When LaIr₂Sn₂ in I4/mmm, tetragonal is calculated with r²SCAN, the cell volume is 221.1 Å³, the number of formula units Z is 2 and the volume per atom is 22.11 Å³. We ran r²SCAN on Lu2BeO4 in Pnma and found that its unit-cell volume is 336.0 Å³ and its number of atoms in the cell is 28.